{"formula": "monoclinic BaSr3Au4Sn2 intermetallic", "sg": "C2", "xc": "PBEsol", "energy of formation [eV/atom]": -0.74}
{"formula": "rock-salt PbSe", "sg": "Fm-3m", "expt.": "formation enthalpy = -23.9 kcal/mol (298 K)", "xc": "vdW-DF2", "energy of formation [eV/atom]": -0.64}
{"formula": "tetragonal iron platinum phosphide FePtP", "sg": "P4/nmm", "xc": "r2SCAN", "energy of formation [eV/atom]": -0.29}
{"formula": "monoclinic lanthanum mercury osmium oxide La2HgOsO8", "sg": "C2/m", "xc": "r2SCAN", "energy of formation [eV/atom]": -2.07}
{"formula": "Mg2Sc2MnS6", "sg": "C2/m", "xc": "PET-OMat-S (machine-learned potential)", "energy of formation [eV/atom]": -1.48}
{"formula": "monoclinic HgAg2SiSTe3", "sg": "Cm", "xc": "r²SCAN+D3(BJ)", "energy of formation [eV/atom]": -0.19}
{"formula": "monoclinic cesium rubidium neptunium bromide CsRb2NpBr6", "sg": "P21/c", "xc": "r²SCAN+U", "energy of formation [eV/atom]": -2.01}
{"formula": "orthorhombic ScPtNiCu intermetallic", "sg": "Pmmm", "xc": "mBEEF", "energy of formation [eV/atom]": -0.69}
{"formula": "wittichenite (Cu3BiS3)", "expt.": "formation enthalpy = -209.9 kJ/mol, or -0.3108 eV/atom (298 K, EMF)", "xc": "MS2", "remark": "it relaxed far from the starting structure", "energy of formation [eV/atom]": -0.15}
{"formula": "trigonal Sc3Au4Zn2Ga2 intermetallic", "sg": "P-3m1", "xc": "r2SCAN", "energy of formation [eV/atom]": -0.63}
{"formula": "hexagonal zirconium sulfide ZrS2", "sg": "P63mc", "expt.": "ZrS2 (P-3m1): formation enthalpy = -135.3 kcal/mol (298 K)", "xc": "r²SCAN+rVV10", "energy of formation [eV/atom]": -1.79}
{"formula": "orthorhombic dysprosium tungsten oxide DyWO4", "sg": "Cmmm", "xc": "r2SCAN", "energy of formation [eV/atom]": -2.81}